Simulation summary

We ran DFT (r2SCAN) on Sc6AgZn3 [P21/m] and found that its plasma frequency is 1.41 eV, its rms Fermi velocity is 1.34 ×10⁵ m/s, its resistivity times mean free path is 36.8 ×10⁻¹⁶ Ω m², its lowest plasma frequency is 1.36 eV, its highest plasma frequency is 1.47 eV and its resistivity times mean free path along best axis is 34.1 ×10⁻¹⁶ Ω m². We ran DFT (r2SCAN) on La₄P₃O₄ [Amm2] and found that its plasma frequency is 1.57 eV, its rms Fermi velocity is 5.34 ×10⁵ m/s, its resistivity times mean free path is 106 ×10⁻¹⁶ Ω m², its lowest plasma frequency is 0.21 eV, its highest plasma frequency is 2.69 eV and its resistivity times mean free path along best axis is 36.2 ×10⁻¹⁶ Ω m². We ran DFT (r2SCAN) on EuMgPb [Pnma] and found that its plasma frequency is 1.39 eV, its rms Fermi velocity is 2.88 ×10⁵ m/s, its resistivity times mean free path is 77.6 ×10⁻¹⁶ Ω m², its lowest plasma frequency is 1.19 eV, its highest plasma frequency is 1.52 eV and its resistivity times mean free path along best axis is 66.3 ×10⁻¹⁶ Ω m². We ran DFT (r2SCAN) on MoMnCo21B6 [F-43m] and found that its plasma frequency is 1.77 eV, its rms Fermi velocity is 1.38 ×10⁵ m/s, its resistivity times mean free path is 25.6 ×10⁻¹⁶ Ω m² and its spin polarisation of current is 4 %. When Ca₂GaRhO₆ [P2₁/c] is calculated with DFT (r2SCAN), the plasma frequency is 1.30 eV, the rms Fermi velocity is 1.47 ×10⁵ m/s, the resistivity times mean free path is 45.2 ×10⁻¹⁶ Ω m², the lowest plasma frequency is 1.12 eV, the highest plasma frequency is 1.53 eV and the resistivity times mean free path along best axis is 34.3 ×10⁻¹⁶ Ω m². We ran DFT (r2SCAN) on La₂Ir₂In [Immm] and found that its plasma frequency is 3.27 eV, its rms Fermi velocity is 3.71 ×10⁵ m/s, its resistivity times mean free path is 18.4 ×10⁻¹⁶ Ω m², its lowest plasma frequency is 2.55 eV, its highest plasma frequency is 4.22 eV and its resistivity times mean free path along best axis is 11.7 ×10⁻¹⁶ Ω m². We ran r2SCAN+rVV10 on Ca₂ZnSb₂ [Ibam] and found that its plasma frequency is 0.57 eV, its rms Fermi velocity is 2.85 ×10⁵ m/s, its resistivity times mean free path is 436 ×10⁻¹⁶ Ω m², its lowest plasma frequency is 0.54 eV, its highest plasma frequency is 0.64 eV and its resistivity times mean free path along best axis is 368 ×10⁻¹⁶ Ω m². When Y₅GaTe₅ [C2/m] is calculated with r2SCAN+rVV10, the plasma frequency is 1.08 eV, the rms Fermi velocity is 3.63 ×10⁵ m/s, the resistivity times mean free path is 159 ×10⁻¹⁶ Ω m², the lowest plasma frequency is 0.97 eV, the highest plasma frequency is 1.23 eV and the resistivity times mean free path along best axis is 135 ×10⁻¹⁶ Ω m². When YAg2Ge2 [I4/mmm] is calculated with DFT (r2SCAN), the plasma frequency is 4.37 eV, the rms Fermi velocity is 8.61 ×10⁵ m/s, the resistivity times mean free path is 22.8 ×10⁻¹⁶ Ω m², the lowest plasma frequency is 3.97 eV, the highest plasma frequency is 4.55 eV and the resistivity times mean free path along best axis is 22.1 ×10⁻¹⁶ Ω m². When CaNi₄Zn [F4̄3m] is calculated with DFT (r2SCAN), the plasma frequency is 3.19 eV, the rms Fermi velocity is 2.07 ×10⁵ m/s, the resistivity times mean free path is 13.8 ×10⁻¹⁶ Ω m² and the spin polarisation of current is 17 %. When SmMn₄Al₈ [I4/mmm] is calculated with DFT (r2SCAN), the plasma frequency is 2.57 eV, the rms Fermi velocity is 3.57 ×10⁵ m/s, the resistivity times mean free path is 28.1 ×10⁻¹⁶ Ω m², the lowest plasma frequency is 2.36 eV, the highest plasma frequency is 2.94 eV and the resistivity times mean free path along best axis is 21.5 ×10⁻¹⁶ Ω m². We ran DFT (r2SCAN) on MnPdGe [P-62m] and found that its plasma frequency is 4.11 eV, its rms Fermi velocity is 4.87 ×10⁵ m/s, its resistivity times mean free path is 16.2 ×10⁻¹⁶ Ω m², its lowest plasma frequency is 3.76 eV, its highest plasma frequency is 4.74 eV and its resistivity times mean free path along best axis is 11.9 ×10⁻¹⁶ Ω m². We ran DFT (r2SCAN) on ZrTiCSb [P6̄m2] and found that its plasma frequency is 4.59 eV, its rms Fermi velocity is 4.80 ×10⁵ m/s, its resistivity times mean free path is 11.8 ×10⁻¹⁶ Ω m², its lowest plasma frequency is 3.22 eV, its highest plasma frequency is 5.14 eV and its resistivity times mean free path along best axis is 9.42 ×10⁻¹⁶ Ω m². We ran r2SCAN+U on UW₃O₁₁ [Pmma] and found that its plasma frequency is 2.70 eV, its rms Fermi velocity is 7.20 ×10⁵ m/s, its resistivity times mean free path is 48.7 ×10⁻¹⁶ Ω m², its lowest plasma frequency is 0.08 eV, its highest plasma frequency is 3.49 eV and its resistivity times mean free path along best axis is 31.2 ×10⁻¹⁶ Ω m². When V₆Mo₅Pt [Immm] is calculated with DFT (r2SCAN), the plasma frequency is 4.54 eV, the rms Fermi velocity is 4.84 ×10⁵ m/s, the resistivity times mean free path is 12.4 ×10⁻¹⁶ Ω m², the lowest plasma frequency is 4.37 eV, the highest plasma frequency is 4.85 eV and the resistivity times mean free path along best axis is 11.3 ×10⁻¹⁶ Ω m². We ran r2SCAN+rVV10 on La₈As₃Se₅ [R3̄m] and found that its plasma frequency is 4.04 eV, its rms Fermi velocity is 6.44 ×10⁵ m/s, its resistivity times mean free path is 20.2 ×10⁻¹⁶ Ω m², its lowest plasma frequency is 3.92 eV, its highest plasma frequency is 4.10 eV and its resistivity times mean free path along best axis is 19.7 ×10⁻¹⁶ Ω m². We ran DFT (r2SCAN) on Y₂Pt₉Zn [P4/mmm] and found that its plasma frequency is 4.01 eV, its rms Fermi velocity is 3.66 ×10⁵ m/s, its resistivity times mean free path is 12.4 ×10⁻¹⁶ Ω m², its lowest plasma frequency is 2.84 eV, its highest plasma frequency is 4.49 eV and its resistivity times mean free path along best axis is 10.2 ×10⁻¹⁶ Ω m². We ran DFT (r2SCAN) on LaAu2In [P63/mmc] and found that its plasma frequency is 4.80 eV, its rms Fermi velocity is 6.23 ×10⁵ m/s, its resistivity times mean free path is 14.5 ×10⁻¹⁶ Ω m², its lowest plasma frequency is 4.39 eV, its highest plasma frequency is 4.99 eV and its resistivity times mean free path along best axis is 13.7 ×10⁻¹⁶ Ω m². When Ba₂SbAs₂ [P4/mbm] is calculated with r2SCAN+rVV10, the plasma frequency is 2.52 eV, the rms Fermi velocity is 3.60 ×10⁵ m/s, the resistivity times mean free path is 29.3 ×10⁻¹⁶ Ω m², the lowest plasma frequency is 2.19 eV, the highest plasma frequency is 2.67 eV and the resistivity times mean free path along best axis is 27.4 ×10⁻¹⁶ Ω m². We ran DFT (r2SCAN) on FePd₄Cu₅ [P4/mmm] and found that its plasma frequency is 5.00 eV, its rms Fermi velocity is 5.83 ×10⁵ m/s, its resistivity times mean free path is 13.1 ×10⁻¹⁶ Ω m², its lowest plasma frequency is 4.58 eV, its highest plasma frequency is 5.19 eV and its resistivity times mean free path along best axis is 11.2 ×10⁻¹⁶ Ω m². We ran DFT (r2SCAN) on ZrAl₂Ge₂ [Cmcm] and found that its plasma frequency is 4.73 eV, its rms Fermi velocity is 5.86 ×10⁵ m/s, its resistivity times mean free path is 13.8 ×10⁻¹⁶ Ω m², its lowest plasma frequency is 3.24 eV, its highest plasma frequency is 5.36 eV and its resistivity times mean free path along best axis is 11.0 ×10⁻¹⁶ Ω m². We ran DFT (r2SCAN) on CaCo₂GeAs [I4mm] and found that its plasma frequency is 3.08 eV, its rms Fermi velocity is 3.49 ×10⁵ m/s, its resistivity times mean free path is 19.2 ×10⁻¹⁶ Ω m², its lowest plasma frequency is 2.95 eV, its highest plasma frequency is 3.32 eV and its resistivity times mean free path along best axis is 18.2 ×10⁻¹⁶ Ω m². When FeRh₂Se₄ [Cm] is calculated with DFT (r2SCAN), the plasma frequency is 0.79 eV, the rms Fermi velocity is 1.48 ×10⁵ m/s, the resistivity times mean free path is 132 ×10⁻¹⁶ Ω m², the lowest plasma frequency is 0.65 eV, the highest plasma frequency is 0.92 eV and the resistivity times mean free path along best axis is 95.7 ×10⁻¹⁶ Ω m². We ran DFT (r2SCAN) on Ca₃Cu₃Ga [C2/m] and found that its plasma frequency is 3.25 eV, its rms Fermi velocity is 3.88 ×10⁵ m/s, its resistivity times mean free path is 20.1 ×10⁻¹⁶ Ω m², its lowest plasma frequency is 2.22 eV, its highest plasma frequency is 3.85 eV and its resistivity times mean free path along best axis is 14.7 ×10⁻¹⁶ Ω m². When TaMn₂Pt₉ [P4/mmm] is calculated with DFT (r2SCAN), the plasma frequency is 3.99 eV, the rms Fermi velocity is 3.62 ×10⁵ m/s, the resistivity times mean free path is 12.8 ×10⁻¹⁶ Ω m², the lowest plasma frequency is 3.39 eV, the highest plasma frequency is 4.26 eV and the resistivity times mean free path along best axis is 11.5 ×10⁻¹⁶ Ω m². We ran DFT (r2SCAN) on Ca₂Pd₅Pt₅ [Pmmm] and found that its plasma frequency is 4.54 eV, its rms Fermi velocity is 4.72 ×10⁵ m/s, its resistivity times mean free path is 12.2 ×10⁻¹⁶ Ω m², its lowest plasma frequency is 3.88 eV, its highest plasma frequency is 5.01 eV and its resistivity times mean free path along best axis is 8.82 ×10⁻¹⁶ Ω m². We ran DFT (r2SCAN) on MoFe₂Pt [I4̄m2] and found that its plasma frequency is 3.73 eV, its rms Fermi velocity is 3.32 ×10⁵ m/s, its resistivity times mean free path is 13.1 ×10⁻¹⁶ Ω m², its lowest plasma frequency is 3.12 eV, its highest plasma frequency is 4.00 eV and its resistivity times mean free path along best axis is 11.9 ×10⁻¹⁶ Ω m². We ran DFT (r2SCAN) on VCrMnAl [F4̄3m] and found that its plasma frequency is 1.13 eV, its rms Fermi velocity is 2.69 ×10⁵ m/s, its resistivity times mean free path is 110 ×10⁻¹⁶ Ω m² and its spin polarisation of current is -80 %. When YScNiZn [F4̄3m] is calculated with DFT (r2SCAN), the plasma frequency is 4.31 eV, the rms Fermi velocity is 4.82 ×10⁵ m/s and the resistivity times mean free path is 13.2 ×10⁻¹⁶ Ω m². We ran DFT (r2SCAN) on Mg₂Ir₂P [P4/mbm] and found that its plasma frequency is 4.39 eV, its rms Fermi velocity is 5.00 ×10⁵ m/s, its resistivity times mean free path is 14.6 ×10⁻¹⁶ Ω m², its lowest plasma frequency is 3.82 eV, its highest plasma frequency is 5.37 eV and its resistivity times mean free path along best axis is 11.2 ×10⁻¹⁶ Ω m². We ran DFT (r2SCAN) on HfTi₄Ni [P4/mmm] and found that its plasma frequency is 3.62 eV, its rms Fermi velocity is 2.84 ×10⁵ m/s, its resistivity times mean free path is 11.3 ×10⁻¹⁶ Ω m², its lowest plasma frequency is 3.11 eV, its highest plasma frequency is 3.85 eV and its resistivity times mean free path along best axis is 9.87 ×10⁻¹⁶ Ω m². When Y₆SbAs₃P₂ [C2/m] is calculated with DFT (r2SCAN), the plasma frequency is 1.71 eV, the rms Fermi velocity is 5.67 ×10⁵ m/s, the resistivity times mean free path is 97.9 ×10⁻¹⁶ Ω m², the lowest plasma frequency is 1.64 eV, the highest plasma frequency is 1.82 eV and the resistivity times mean free path along best axis is 84.7 ×10⁻¹⁶ Ω m².